Computed values

triclinic Ca3La2Ag3TiF18 in P1, triclinic was studied in PBE0, where its magnetic moment equals 0.04 Bohr magnetons per atom.

Within DFT-r2SCAN, CoRhPd in Cmcm is found to have a C11 of 361 GPa, a C12 of 103 GPa, a C13 of 157 GPa, a C22 of 318 GPa, a C23 of 182 GPa and a C33 of 310 GPa.

Within DFT-HSE06, rhombohedral Sc2GaP in R-3m, rhombohedral is found to have a lowest q = 0 optical phonon frequency ν_opt (minus sign if imaginary) of 138.1 cm^-1.

monoclinic WRuPt4 in C2/m, monoclinic was studied in DFT-r2SCAN, where its V_zz(W) equals 4.84 ×10²¹ V/m², its W-site field-gradient asymmetry parameter equals 0.73, its V_zz(Ru) equals -2.40 ×10²¹ V/m², its Ru quadrupolar coupling magnitude equals 26.6 MHz and its highest-frequency Ru NQR line equals 7.55 MHz.

rhombohedral Na6InSn2 in R-3m, rhombohedral was studied in DFT-r2SCAN, where its N(E_F) with SOC equals 0.33 per eV per atom.

tetragonal CeCuOS in P4/nmm, tetragonal was studied in DFT-PBEsol (remark: without LO-TO splitting), where its highest Γ-point phonon frequency equals 472 cm^-1.

Within PET-OMAD-S (machine-learned potential), the (010) surface of W2RuSe4 in P-1 (13.2 Å film) is found to have a surface energy γ of 0.34 J/m2.

Within r2SCAN+U, rhombohedral VMoF6 in R-3, rhombohedral is found to have a slope of E_g versus pressure of 13.8 meV/GPa, a calculated change in band gap per unit volumetric strain of -0.38 eV, a calculated derivative of the smallest direct gap with respect to ln V of 0.04 eV, a logarithmic volume derivative of the magnetic moment of 0.01 and a bulk modulus B of 27.4 GPa.